EAM (force field) gives TaCu (space group P-6m2) a unit-cell volume (2 atoms) of 28.62 Å³.
r²SCAN gives InGa2AlAs4 (space group R3m) a unit cell volume (hexagonal axes, 24 atoms) of 580.5 Å³ and a volume per atom of 24.19 Å³.